First-principles data

We ran HSE06 on the random-alloy phase of Ba4Nb1.5Ta0.5O9 (space group P63/m) and found that its Ec(Γ) − E_VBM is 5.47 eV.

When the random-alloy phase of Zn0.375Cd0.625GeP2 (space group I-42d) is calculated with HSE06, the gap from the valence-band maximum to the conduction-band edge at zone-boundary k = (0.5, 0.5, 0) is 1.93 eV and the Ec(k ≈ (0.14, 0, 1)) − E_VBM is 1.98 eV.